- tetragonal ScRu<sub>2</sub>Ge<sub>2</sub> (I4/mmm): r²SCAN avg. Im ε<sub>inter</sub> for λ from 800 to 2500 nm 22
- tetragonal Ba<sub>2</sub>Mg<sub>3</sub>ZnGe<sub>4</sub> (P-4m2): r²SCAN avg. Im ε<sub>inter</sub> for λ from 800 to 2500 nm 8.8
- InTaSe2 (P-6m2): r²SCAN avg. Im ε<sub>inter</sub> for λ from 800 to 2500 nm 20
- hexagonal V<sub>4</sub>AuZnC<sub>2</sub> (P-6m2): r²SCAN avg. Im ε<sub>inter</sub> for λ from 800 to 2500 nm 45
- Ba5La3S8 (R-3m): r²SCAN+rVV10 avg. Im ε<sub>inter</sub> for λ from 800 to 2500 nm 0.91
- trigonal VFeRu (P-3m1): r²SCAN avg. Im ε<sub>inter</sub> for λ from 800 to 2500 nm 50
- orthorhombic Ca<sub>4</sub>AuSn<sub>3</sub> (Pmm2): r²SCAN avg. Im ε<sub>inter</sub> for λ from 800 to 2500 nm 16
- tetragonal CaCu<sub>8</sub>P<sub>4</sub> (I4/m): r²SCAN avg. Im ε<sub>inter</sub> for λ from 800 to 2500 nm 14